DFT results

Q: What does r²SCAN + spin-orbit coupling give for holes in AuLa4LiO8 (Cmmm, #65)?
A: The S at carrier concentration 1e+18 cm⁻³ and T = 300 K is 708 uV/K, the S at carrier concentration 1e+19 cm⁻³ and T = 300 K is 510 uV/K, the S at carrier concentration 1e+20 cm⁻³ and T = 300 K is 312 uV/K and the S at carrier concentration 1e+21 cm⁻³ and T = 300 K is 120 uV/K.

Q: What does r²SCAN + spin-orbit coupling give for electrons in cinnabar (mercury sulfide) (P3_221, #154)?
A: The S at carrier concentration 1e+18 cm⁻³ and T = 300 K is -429 uV/K, the S at carrier concentration 1e+19 cm⁻³ and T = 300 K is -234 uV/K, the S at carrier concentration 1e+20 cm⁻³ and T = 300 K is -74 uV/K and the S at carrier concentration 1e+21 cm⁻³ and T = 300 K is -32 uV/K.

Q: What does HSE06 hybrid DFT give for electrons in Bi2ErIO4 (P4/mmm, #123)?
A: The S at carrier concentration 1e+18 cm⁻³ and T = 300 K is -314 uV/K, the S at carrier concentration 1e+19 cm⁻³ and T = 300 K is -136 uV/K and the S at carrier concentration 1e+20 cm⁻³ and T = 300 K is -36 uV/K.

Task: estimate the HSE06 + spin-orbit coupling result for electrons in Se2S (P21).
Answer: S at carrier concentration 1e+18 cm⁻³ and T = 300 K -527 uV/K, S at carrier concentration 1e+19 cm⁻³ and T = 300 K -340 uV/K, S at carrier concentration 1e+20 cm⁻³ and T = 300 K -197 uV/K and S at carrier concentration 1e+21 cm⁻³ and T = 300 K -82 uV/K

Task: estimate the r²SCAN + spin-orbit coupling result for holes in Bi4CaMg5 (P-3m1, #164) (remark: The undoped crystal's own electrons and holes change the coefficient by 10 μV/K or more up to 10¹⁹ per cm³ at 300 K, up to 10²⁰ at 600 K and up to 10²⁰ at 900 K, and the second set's often at heavier doping and lower temperature too. Those values, of which some even have their sign reversed, hang on the gap, and on giving electrons and holes the same relaxation time. r2SCAN usually makes a gap too narrow. HSE06 gives these bands no gap).
Answer: S at carrier concentration 1e+18 cm⁻³ and T = 300 K -39 uV/K, S at carrier concentration 1e+19 cm⁻³ and T = 300 K 70 uV/K and S at carrier concentration 1e+20 cm⁻³ and T = 300 K 66 uV/K

Q: What does r²SCAN + spin-orbit coupling give for electrons in BaGeO6Te (P312, #149)?
A: The S at carrier concentration 1e+18 cm⁻³ and T = 300 K is -405 uV/K, the S at carrier concentration 1e+19 cm⁻³ and T = 300 K is -214 uV/K and the S at carrier concentration 1e+20 cm⁻³ and T = 300 K is -70 uV/K.

Q: What does HSE06 + spin-orbit coupling give for holes in BaCu4S3 (Cmcm)?
A: The S at carrier concentration 1e+18 cm⁻³ and T = 300 K is 446 uV/K, the S at carrier concentration 1e+19 cm⁻³ and T = 300 K is 253 uV/K, the S at carrier concentration 1e+20 cm⁻³ and T = 300 K is 93 uV/K and the S at carrier concentration 1e+21 cm⁻³ and T = 300 K is 25 uV/K.

Task: estimate the HSE06 + spin-orbit coupling result for holes in CsNaO3Ti (Cmcm, #63).
Answer: S at carrier concentration 1e+18 cm⁻³ and T = 300 K 719 uV/K, S at carrier concentration 1e+19 cm⁻³ and T = 300 K 521 uV/K, S at carrier concentration 1e+20 cm⁻³ and T = 300 K 323 uV/K and S at carrier concentration 1e+21 cm⁻³ and T = 300 K 123 uV/K

Q: What does HSE06 + spin-orbit coupling give for electrons in O4RhTa (I4_1md, #109)?
A: The S at carrier concentration 1e+18 cm⁻³ and T = 300 K is -626 uV/K, the S at carrier concentration 1e+19 cm⁻³ and T = 300 K is -428 uV/K, the S at carrier concentration 1e+20 cm⁻³ and T = 300 K is -234 uV/K and the S at carrier concentration 1e+21 cm⁻³ and T = 300 K is -83 uV/K.

Q: What does HSE06 + spin-orbit coupling give for electrons in monticellite (calcium magnesium orthosilicate)?
A: The S at carrier concentration 1e+18 cm⁻³ and T = 300 K is -393 uV/K, the S at carrier concentration 1e+19 cm⁻³ and T = 300 K is -203 uV/K and the S at carrier concentration 1e+20 cm⁻³ and T = 300 K is -63 uV/K.

Task: estimate the r²SCAN + spin-orbit coupling result for electrons in BaGa4O8Sr (Imm2, #44).
Answer: S at carrier concentration 1e+18 cm⁻³ and T = 300 K -366 uV/K, S at carrier concentration 1e+19 cm⁻³ and T = 300 K -180 uV/K and S at carrier concentration 1e+20 cm⁻³ and T = 300 K -53 uV/K

Q: What does r²SCAN + spin-orbit coupling give for electrons in indium tantalate (Cmmm, #65)?
A: The S at carrier concentration 1e+18 cm⁻³ and T = 300 K is -468 uV/K, the S at carrier concentration 1e+19 cm⁻³ and T = 300 K is -274 uV/K, the S at carrier concentration 1e+20 cm⁻³ and T = 300 K is -110 uV/K and the S at carrier concentration 1e+21 cm⁻³ and T = 300 K is -43 uV/K.

Q: What does r²SCAN + spin-orbit coupling give for electrons in Dion–Jacobson layered perovskite CsLaNb2O7?
A: The S at carrier concentration 1e+18 cm⁻³ and T = 300 K is -514 uV/K, the S at carrier concentration 1e+19 cm⁻³ and T = 300 K is -318 uV/K, the S at carrier concentration 1e+20 cm⁻³ and T = 300 K is -137 uV/K and the S at carrier concentration 1e+21 cm⁻³ and T = 300 K is -21 uV/K.

Q: What does r²SCAN + spin-orbit coupling give for holes in O8SnTi3 (Immm, #71)?
A: The S at carrier concentration 1e+18 cm⁻³ and T = 300 K is 581 uV/K, the S at carrier concentration 1e+19 cm⁻³ and T = 300 K is 383 uV/K, the S at carrier concentration 1e+20 cm⁻³ and T = 300 K is 194 uV/K and the S at carrier concentration 1e+21 cm⁻³ and T = 300 K is 56 uV/K.

Task: estimate the HSE06 + spin-orbit coupling result for electrons in Ag2CdSe3SiTe (Cm, #8).
Answer: S at carrier concentration 1e+18 cm⁻³ and T = 300 K -243 uV/K, S at carrier concentration 1e+19 cm⁻³ and T = 300 K -87 uV/K and S at carrier concentration 1e+20 cm⁻³ and T = 300 K -24 uV/K

Task: estimate the r²SCAN + spin-orbit coupling result for holes in I6K2O18Zr (R-3, #148).
Answer: S at carrier concentration 1e+18 cm⁻³ and T = 300 K 658 uV/K, S at carrier concentration 1e+19 cm⁻³ and T = 300 K 460 uV/K, S at carrier concentration 1e+20 cm⁻³ and T = 300 K 264 uV/K and S at carrier concentration 1e+21 cm⁻³ and T = 300 K 86 uV/K

Task: estimate the HSE06 + spin-orbit coupling result for holes in Ge7Si9 (Pm, #6).
Answer: S at carrier concentration 1e+18 cm⁻³ and T = 300 K 422 uV/K, S at carrier concentration 1e+19 cm⁻³ and T = 300 K 240 uV/K, S at carrier concentration 1e+20 cm⁻³ and T = 300 K 98 uV/K and S at carrier concentration 1e+21 cm⁻³ and T = 300 K 29 uV/K

Task: estimate the r²SCAN + spin-orbit coupling result for electrons in beryllium sulfide (P6_3mc, #186).
Answer: S at carrier concentration 1e+18 cm⁻³ and T = 300 K -500 uV/K, S at carrier concentration 1e+19 cm⁻³ and T = 300 K -305 uV/K, S at carrier concentration 1e+20 cm⁻³ and T = 300 K -127 uV/K and S at carrier concentration 1e+21 cm⁻³ and T = 300 K -23 uV/K

Task: estimate the r²SCAN + spin-orbit coupling result for electrons in Zn2SiO4 (I-42m).
Answer: S at carrier concentration 1e+18 cm⁻³ and T = 300 K -366 uV/K, S at carrier concentration 1e+19 cm⁻³ and T = 300 K -180 uV/K and S at carrier concentration 1e+20 cm⁻³ and T = 300 K -52 uV/K

Task: estimate the r²SCAN + spin-orbit coupling result for holes in Si2Te (Cmcm, #63) (remark: The undoped crystal's own electrons and holes change the coefficient by 10 μV/K or more up to 10²⁰ per cm³ at 300 K, up to 10²⁰ at 600 K and up to 10²⁰ at 900 K, and the second set's often at heavier doping and lower temperature too. Those values, of which some even have their sign reversed, hang on the overlap, and on giving electrons and holes the same relaxation time. r2SCAN can close a real gap. HSE06 gives these bands a gap of 0.05 eV).
Answer: S at carrier concentration 1e+18 cm⁻³ and T = 300 K 11 uV/K, S at carrier concentration 1e+19 cm⁻³ and T = 300 K 14 uV/K, S at carrier concentration 1e+20 cm⁻³ and T = 300 K 25 uV/K and S at carrier concentration 1e+21 cm⁻³ and T = 300 K 28 uV/K

Q: What does HSE06 + spin-orbit coupling give for electrons in Ba3Al2S6 (C2/c)?
A: The S at carrier concentration 1e+18 cm⁻³ and T = 300 K is -595 uV/K, the S at carrier concentration 1e+19 cm⁻³ and T = 300 K is -398 uV/K, the S at carrier concentration 1e+20 cm⁻³ and T = 300 K is -206 uV/K and the S at carrier concentration 1e+21 cm⁻³ and T = 300 K is -64 uV/K.

Task: estimate the HSE06 + spin-orbit coupling result for holes in CuPt-ordered AsIn2P.
Answer: S at carrier concentration 1e+18 cm⁻³ and T = 300 K 389 uV/K, S at carrier concentration 1e+19 cm⁻³ and T = 300 K 217 uV/K, S at carrier concentration 1e+20 cm⁻³ and T = 300 K 102 uV/K and S at carrier concentration 1e+21 cm⁻³ and T = 300 K 41 uV/K

Q: What does r²SCAN + spin-orbit coupling give for electrons in Ba2Ca2OP2 (I4/mmm, #139) (remark: The undoped crystal's own electrons and holes change the coefficient by 10 μV/K or more up to 10¹⁸ per cm³ at 900 K, and the second set's often at heavier doping and lower temperature too. Those values hang on the gap, and on giving electrons and holes the same relaxation time. r2SCAN usually makes a gap too narrow. HSE06 gives these bands a gap of 1.09 eV)?
A: The S at carrier concentration 1e+18 cm⁻³ and T = 300 K is -359 uV/K, the S at carrier concentration 1e+19 cm⁻³ and T = 300 K is -174 uV/K and the S at carrier concentration 1e+20 cm⁻³ and T = 300 K is -55 uV/K.

Task: estimate the HSE06 + spin-orbit coupling result for holes in ZrTiO4 (P2/c).
Answer: S at carrier concentration 1e+18 cm⁻³ and T = 300 K 670 uV/K, S at carrier concentration 1e+19 cm⁻³ and T = 300 K 472 uV/K, S at carrier concentration 1e+20 cm⁻³ and T = 300 K 280 uV/K and S at carrier concentration 1e+21 cm⁻³ and T = 300 K 123 uV/K